First-principles data

| crystal | space group | functional | remark | net magnetic moment [μB/atom] |
|---|---|---|---|---|
| ordered Ge$_{0.5}$Si$_{0.5}$ | P6$_{3}$mc, hexagonal | DFT-HSE06 | - | 0.0 |
| Fr$_{3}$CrH$_{6}$ | Fm$\bar{3}$m, cubic | DFT-r2SCAN | - | 0.0 |
| Zr$_{2}$MnZn$_{3}$ | R$\bar{3}$m, rhombohedral | DFT-r2SCAN | - | 0.0 |
| MgNi$_{11}$ | C2/m, monoclinic | DFT-r2SCAN | - | 0.6 |
| Zr$_{2}$Zn$_{2}$Al | Cmmm, orthorhombic | DFT-r2SCAN | - | 0.0 |
| AgIn2AsSe2 | I-4m2 | r2SCAN+rVV10 | - | 0.0 |
| Ba$_{4}$Nb$_{3}$O$_{12}$ | P6$_{3}$mc, hexagonal | DFT-r2SCAN | - | 0.1 |
| Ti$_{5}$O$_{9}$ | C2/m, monoclinic | DFT-r2SCAN | - | 0.0 |
| ScGaHfO$_{5}$ | C2/m, monoclinic | DFT-r2SCAN | - | 0.0 |
| K$_{4}$PtO$_{4}$ | I4/m, tetragonal | DFT-r2SCAN | - | 0.2 |
| Ir3Co4 | P-1 | DFT-HSE06 | doubtful: the cells may be in different spin or electronic states, so their differences needn't come from the stated change | 1.3 |
| TaMoMn4 | F-43m | DFT-r2SCAN | - | 0.0 |